We ran DFT-r2SCAN on Al2CrS4 in P-1 and found that its shortest Al–S distance is 2.36 angstrom and its shortest Cr–S distance is 2.44 angstrom.
We ran DFT-r2SCAN on Ag2GaSn in P4/mmm and found that its Ag–Ag nearest-neighbor distance is 2.97 angstrom and its shortest Ga–Sn distance is 2.97 angstrom.
We ran DFT-r2SCAN on LaAgP4O12 in P2_1/c and found that its shortest P–O distance is 1.49 angstrom, its shortest La–O distance is 2.45 angstrom and its shortest Ag–O distance is 2.48 angstrom.
We ran DFT-r2SCAN on CaZn3O4 in Cm and found that its shortest Zn–O distance is 1.93 angstrom and its shortest Ca–O distance is 2.14 angstrom.
We ran DFT-r2SCAN on Hf3Pt4 in R-3 and found that its shortest Hf–Pt distance is 2.70 angstrom and its Pt–Pt nearest-neighbor distance is 2.77 angstrom.
When Cs2Na2BaF7 in C2/m is calculated with DFT-r2SCAN, the shortest Na–F distance is 2.19 angstrom, the shortest Ba–F distance is 2.64 angstrom and the shortest Cs–F distance is 2.94 angstrom.
We ran DFT-r2SCAN on Pd5Pt6Au in Immm and found that its shortest Pd–Pt distance is 2.76 angstrom, its Pt–Pt nearest-neighbor distance is 2.76 angstrom and its shortest Pd–Au distance is 2.77 angstrom.
We ran DFT-r2SCAN on Ca7Y in Fm-3m and found that its Ca–Ca nearest-neighbor distance is 3.89 angstrom and its shortest Ca–Y distance is 3.89 angstrom.
When CdSiP2 in I-42d is calculated with DFT-r2SCAN, the shortest Si–P distance is 2.26 angstrom and the shortest Cd–P distance is 2.57 angstrom.
When Cs2Rb4Be2O5 in C2/m is calculated with DFT-r2SCAN, the shortest Be–O distance is 1.58 angstrom, the shortest Rb–O distance is 2.74 angstrom and the shortest Cs–O distance is 2.96 angstrom.
We ran DFT-r2SCAN on MgOs3B4 in Cmcm and found that its B–B nearest-neighbor distance is 2.00 angstrom, its shortest Os–B distance is 2.17 angstrom and its shortest Mg–B distance is 2.61 angstrom.
We ran DFT-r2SCAN on WFe5Pt6 in Cmmm and found that its shortest Fe–Pt distance is 2.70 angstrom and its shortest W–Pt distance is 2.70 angstrom.
We ran DFT-r2SCAN on YSc2GaC in P4/mmm and found that its shortest Sc–C distance is 2.25 angstrom, its shortest Y–C distance is 2.40 angstrom and its shortest Y–Ga distance is 3.19 angstrom.
When Ba5Ca7 in Pmm2 is calculated with DFT-r2SCAN, the Ca–Ca nearest-neighbor distance is 3.94 angstrom, the Ba–Ba nearest-neighbor distance is 4.09 angstrom and the shortest Ba–Ca distance is 4.10 angstrom.
We ran r2SCAN+rVV10 on 2H-vanadium ditelluride and found that its shortest V–Te distance is 2.71 angstrom.
When YRu2RhGa4 in R-3m is calculated with DFT-r2SCAN, the shortest Rh–Ga distance is 2.51 angstrom, the shortest Ru–Ga distance is 2.52 angstrom and the shortest Y–Ga distance is 2.97 angstrom.
When YScO2Se in P2_1/m is calculated with DFT-r2SCAN, the shortest Sc–O distance is 2.04 angstrom, the shortest Y–O distance is 2.23 angstrom and the shortest Sc–Se distance is 2.73 angstrom.
We ran DFT-r2SCAN on YRuCuGe2 in I-4m2 and found that its shortest Cu–Ge distance is 2.44 angstrom, its shortest Ru–Ge distance is 2.44 angstrom and its shortest Y–Ge distance is 3.13 angstrom.
When Pd8GaSn2 in Immm is calculated with DFT-r2SCAN, the shortest Pd–Sn distance is 2.64 angstrom and the shortest Pd–Ga distance is 2.65 angstrom.
We ran DFT-r2SCAN on Pd7Cu2 in C2/m and found that its shortest Pd–Cu distance is 2.64 angstrom and its Pd–Pd nearest-neighbor distance is 2.69 angstrom.
When rock-salt BaTe in Fm-3m is calculated with r2SCAN+rVV10, the shortest Ba–Te distance is 3.51 angstrom.
We ran DFT-r2SCAN on ordered Rb0.5Li0.5PuS2 in Cmcm and found that its shortest Li–S distance is 2.38 angstrom, its shortest Pu–S distance is 2.78 angstrom and its shortest Rb–S distance is 3.32 angstrom.
We ran DFT-r2SCAN on MoPt5Zn4 in P4/mmm and found that its shortest Pt–Zn distance is 2.67 angstrom and its shortest Mo–Pt distance is 2.76 angstrom.
We ran DFT-r2SCAN on Zr4CNS2 in P-3m1 and found that its shortest Zr–N distance is 2.29 angstrom, its shortest Zr–C distance is 2.32 angstrom and its shortest Zr–S distance is 2.67 angstrom.
We ran r2SCAN+rVV10 on Cs4La3PuS8 in R-3m and found that its shortest Pu–S distance is 2.85 angstrom, its shortest La–S distance is 2.90 angstrom and its shortest Cs–S distance is 3.50 angstrom.
We ran DFT-r2SCAN on SrS4O13 in C2/c and found that its shortest S–O distance is 1.42 angstrom and its shortest Sr–O distance is 2.55 angstrom.
We ran DFT-r2SCAN on WCo2Ru in P4/mmm and found that its shortest Co–Ru distance is 2.60 angstrom and its shortest W–Co distance is 2.60 angstrom.
When Ca3Pd4Sn2P2 in P-3m1 is calculated with DFT-r2SCAN, the shortest Pd–P distance is 2.54 angstrom, the shortest Pd–Sn distance is 2.72 angstrom and the shortest Ca–Pd distance is 2.88 angstrom.
When Tl7Sb2 in Im-3m is calculated with r2SCAN+rVV10, the shortest Tl–Sb distance is 3.22 angstrom and the Tl–Tl nearest-neighbor distance is 3.24 angstrom.
When Na2Mn3Cl8 in C2/m is calculated with r2SCAN+U, the shortest Mn–Cl distance is 2.50 angstrom and the shortest Na–Cl distance is 2.78 angstrom.
When C4H15N5O5S in P-1 is calculated with r2SCAN+rVV10, the shortest H–O distance is 0.98 angstrom, the shortest H–N distance is 1.02 angstrom, the shortest C–H distance is 1.09 angstrom, the shortest C–N distance is 1.32 angstrom and the shortest O–S distance is 1.48 angstrom.
When ScZnSi in Pnma is calculated with DFT-r2SCAN, the shortest Zn–Si distance is 2.44 angstrom and the shortest Sc–Si distance is 2.80 angstrom.